Simulation summary

## MnCoB2 in Pmn21
PBEsol, Reuss's bound at 300 K results
PBEsol Reuss bulk modulus KR at 300 K: 292.0 GPa